Q: What does r²SCAN give for Ag$_4$PbMg$_7$Ga$_4$Se$_{16}$ (P-4, tetragonal)?
A: The volume of the unit cell is 842.2 Å³ and the number of atoms in the cell is 32.

Q: What does PBEsol give for RbCN (R3m, rhombohedral)?
A: The volume of the unit cell (hexagonal axes) is 189.0 Å³, the number of atoms in the cell is 9 and the volume per atom is 21.00 Å³.

Q: What does r²SCAN give for AlGe4 (P-1)?
A: The volume of the unit cell (Z = 8) is 881.2 Å³.

Q: What does r²SCAN give for GaAl$_2$N$_3$ (Cmc2$_1$, orthorhombic)?
A: The volume of the unit cell is 257.3 Å³ and the number of atoms in the cell is 24.

Task: estimate the MACE-MPA-0 (machine-learned potential) result for RbMgHBr2 (Pmmm).
Answer: volume of the unit cell (5 atoms) 125.8 Å³

Q: What does PBEsol give for Ti$_4$PdCo (P2/m, monoclinic) (remark: doubtful: it relaxed to a cell whose proportions differ from the given one's by over 8%)?
A: The volume of the unit cell (6 atoms) is 88.04 Å³.

Q: What does LDA give for BaAlSnH (P3m1, trigonal)?
A: The volume of the unit cell is 91.17 Å³ and the number of formula units Z is 1.

Q: What does r2SCAN+D3(BJ) give for SiH$_4$ (I-43m, cubic) (remark: doubtful: two programs disagree under rev-vdW-DF2)?
A: The volume of the unit cell is 128.2 Å³, the number of formula units Z is 2 and the volume per atom is 12.82 Å³.

Q: What does optB88-vdW give for GeSn2Te3 (P-3m1)?
A: The volume of the unit cell is 194.5 Å³, the number of atoms in the cell is 6 and the volume per atom is 32.42 Å³.

Q: What does r2SCAN+rVV10 give for MnCrVS$_3$ (P6$_3$22, hexagonal)?
A: The volume of the unit cell is 192.8 Å³ and the number of atoms in the cell is 12.

Task: estimate the r²SCAN result for La$_2$Ga$_2$Sb (R-3m, rhombohedral).
Answer: volume of the unit cell (hexagonal axes) 424.2 Å³ and number of formula units Z 3

Task: estimate the r2SCAN+rVV10 result for CoThI (P-3m1).
Answer: volume of the unit cell (Z = 2) 164.8 Å³

Task: estimate the GFN1-xTB (tight binding) result for Ti$_4$WC$_4$ (I4/m, tetragonal).
Answer: volume of the unit cell 187.2 Å³, number of formula units Z 2 and volume per atom 10.40 Å³

Q: What does PBEsol give for K$_5$AuAs$_2$ (P6$_3$/mmc, hexagonal)?
A: The volume of the unit cell is 538.1 Å³, the number of atoms in the cell is 16 and the volume per atom is 33.63 Å³.

Q: What does PBE give for SnHgSTe (R3m)?
A: The volume of the unit cell (hexagonal axes, 12 atoms) is 438.0 Å³.

Task: estimate the r2SCAN+D3(BJ) result for GeTeS$_4$ (P2/m, monoclinic).
Answer: volume of the unit cell 132.9 Å³, number of formula units Z 1 and volume per atom 22.14 Å³